Calculated properties

formula; symmetry; method; remark; result
PF3; No. 173; HSE06+BSE; -; "binding energy of the lowest direct exciton 2.777 eV; energy of the lowest bright exciton 4.755 eV; refractive index at 589 nm with excitons 1.542"
LaAlSiO5; C2/c; HSE06+BSE; doubtful; "binding energy of the lowest direct exciton 1.539 eV; energy of the lowest bright exciton 5.797 eV"